Simulation summary

With r2SCAN, we obtain for hexagonal Mg₂Al (space group #189) a unit cell volume of 182.7 Å³, a number of atoms in the cell of 9 and a volume per atom of 20.30 Å³.
With PET-OMat-S (machine-learned potential), we obtain for tetragonal Sc₃Ru₂Ga (space group #123) a cell volume of 104.6 Å³, a number of formula units Z of 1 and a volume per atom of 17.44 Å³.
Calculations on La4Pd2Zn2BC (space group I4/mmm) with PBEsol yield a volume of the conventional unit cell of 448.5 Å³, a number of atoms in the cell of 20 and a volume per atom of 22.43 Å³.
Calculations on B2 YZn (space group Pm-3m) with optB88-vdW yield a cell volume V (Z = 1) of 45.49 Å³.
Calculations on hexagonal Mg₅Li (space group #189) with LAK yield a unit cell volume (6 atoms) of 130.7 Å³.
Calculations on orthorhombic Y₂Sn₅ (space group #59) with r2SCAN yield a unit-cell volume of 371.4 Å³ and a number of formula units Z of 2.
Calculations on NaSe (space group P63/mmc) with PBEsol+D3 yield a unit cell volume (8 atoms) of 190.3 Å³.
Calculations on monoclinic Ir₃Zn₇ (space group #12) with SevenNet-l3i5 (machine-learned potential) yield a unit cell volume (20 atoms) of 289.0 Å³.
Calculations on orthorhombic KTlSeS (space group #46) with PBEsol yield a volume of the unit cell of 432.3 Å³, a number of atoms in the cell of 16 and a volume per atom of 27.02 Å³.
Calculations on tetragonal V₂NbNi (space group #123) with PBEsol yield a cell volume (4 atoms) of 54.27 Å³.
Calculations on orthorhombic SrMg₂O₃ (space group #71) with HSE06 yield a cell volume (12 atoms) of 146.2 Å³.
Calculations on tetragonal B₄P₂BiSb (space group #115) with AM05 yield a cell volume (8 atoms) of 119.2 Å³ and a volume per atom of 14.89 Å³.
With r2SCAN, we obtain for tetragonal BaAgO₂ (space group #123) a volume of the conventional unit cell of 66.97 Å³, a number of atoms in the cell of 4 and a volume per atom of 16.74 Å³.
Calculations on cubic Ba₂CaOsO₆ (space group #225) with MACE-MPA-0 (machine-learned potential) yield a unit cell volume of 606.0 Å³ and a number of formula units Z of 4.
With PBE, we obtain for tetragonal PtFe₅ (space group #123) a unit-cell volume of 75.12 Å³, a number of formula units Z of 1 and a volume per atom of 12.52 Å³.
Calculations on orthorhombic CsMgAlH₆ (space group #74) with r2SCAN yield a cell volume V of 456.8 Å³, a number of formula units Z of 4 and a volume per atom of 12.69 Å³.
With PET-OMat-S (machine-learned potential), we obtain for orthorhombic GeSi₄C (space group #44) a cell volume V of 207.5 Å³ and a number of formula units Z of 2.
With r2SCAN, we obtain for rhombohedral Nb₅V₂ (space group #166) a cell volume V (hexagonal axes, 21 atoms) of 350.6 Å³.
With PBEsol, we obtain for triclinic Au₂In₂Te₃Se (space group #1) a volume of the conventional unit cell of 228.8 Å³ and a number of formula units Z of 1.
With HSE06, we obtain for hexagonal KCdP (space group #187) a conventional cell volume (Z = 1) of 85.99 Å³ and a volume per atom of 28.66 Å³.
With PBEsol, we obtain for rhombohedral gallium(III) sulfide (space group #167) a cell volume (hexagonal axes) of 544.9 Å³, a number of formula units Z of 6 and a volume per atom of 18.16 Å³.
Calculations on MgPb2SnSe2S2 (space group P21/m) with PBEsol yield a unit cell volume of 393.1 Å³ and a number of atoms in the cell of 16.
Calculations on orthorhombic Sr₄ZrTi₃O₁₂ (space group #47) with r2SCAN yield a cell volume V of 250.4 Å³ and a number of formula units Z of 1.
With LDA, we obtain for AlLaNi2As2 (space group P-3m1) a volume of the conventional unit cell of 96.24 Å³ and a number of atoms in the cell of 6.
With r2SCAN+rVV10, we obtain for NaSr3Cl7 (space group Cmcm) a unit cell volume of 1265 Å³ and a number of atoms in the cell of 44.
With r2SCAN+U, we obtain for Li2Al2CrSbO8 (space group Cm) a volume of the conventional unit cell of 536.5 Å³ and a number of atoms in the cell of 56.
With r2SCAN, we obtain for tetragonal Mg₃HfRh₄ (space group #123) a unit cell volume (8 atoms) of 122.2 Å³.
Calculations on tetragonal Sc₂ZrAlN (space group #123) with r2SCAN yield a cell volume of 85.90 Å³, a number of atoms in the cell of 5 and a volume per atom of 17.18 Å³.
With optB88-vdW, we obtain for cubic RuPt (space group #221) a unit cell volume of 30.41 Å³ and a number of formula units Z of 1.
Calculations on BaPd2Si (space group Pnma) with PBEsol yield a volume of the conventional unit cell (Z = 4) of 355.0 Å³.
Calculations on monoclinic PdAu₃In₂ (space group #12) with PBEsol yield a conventional cell volume of 435.9 Å³ and a number of formula units Z of 4.
With PBEsol, we obtain for tetragonal Ac₂HfN₂Se₂ (space group #139) a unit cell volume (Z = 2) of 289.9 Å³.